formula & symmetry & system & theory & remark & result \\
\hline
LaInGeS4 & P21 & La on In's site & hybrid DFT (HSE06) & further charges may be stable & ε(0/+2) − E$_v$ 1.24 eV; E$_c$ − ε(0/+2) 0.93 eV \\
Li$_6$NBr$_3$ & Ibca, No. 73 & point defect $\mathrm{V_{Li}}$, site 16f at 0.11 0.11 0.46 & hybrid DFT (HSE06) & - & ε(-1/0) − E$_v$ 1.71 eV; E$_c$ − ε(-1/0) 1.78 eV \\
Cd$_2$MgTe$_3$ & Cc, No. 9 & point defect $\mathrm{V_{Te}}$, site 4a at 0.37 0.08 0.12 & hybrid DFT (HSE06) & further charges may be stable & ε(0/+2) − E$_v$ 1.20 eV; E$_c$ − ε(0/+2) 0.95 eV; ε(-2/0) − E$_v$ 1.99 eV; E$_c$ − ε(-2/0) 0.16 eV \\
Mg2TeS & P3m1 & Mn on Mg's site, site 1b at 1/3 2/3 0.44 & r2SCAN+rVV10 with HSE06 band edges & - & ε(0/+1) − E$_v$ 0.20 eV; E$_c$ − ε(0/+1) 2.19 eV \\
Sc$_2$S$_3$ & C2/m, No. 12 & point defect $\mathrm{Mn_{Sc}}$, site 2a at 0 0 0 & r2SCAN with HSE06 band edges & - & ε(0/+1) − E$_v$ 0.27 eV; E$_c$ − ε(0/+1) 1.65 eV; ε(-1/0) − E$_v$ 1.35 eV; E$_c$ − ε(-1/0) 0.56 eV \\
BiKS$_2$ & R$\bar{3}$m, No. 166 & point defect $\mathrm{H_{i}}$ & r2SCAN+rVV10 with HSE06 band edges & - & ε(-1/+1) − E$_v$ 1.89 eV; E$_c$ − ε(-1/+1) 0.25 eV \\
Ag2InBS4 & I-4 & Sn on In's site & r2SCAN with HSE06 band edges & further charges may be stable & ε(-1/+1) − E$_v$ 1.47 eV; E$_c$ − ε(-1/+1) 0.68 eV \\
BiSrS$_2$F & P4/nmm, No. 129 & point defect $\mathrm{V_{Sr}}$ & r2SCAN+rVV10 with HSE06 band edges & further charges may be stable; By its imaginary polar vibration the perfect crystal would distort at 0 K, and these numbers are for the undistorted form & ε(-2/+4) − E$_v$ 0.62 eV; E$_c$ − ε(-2/+4) 0.60 eV \\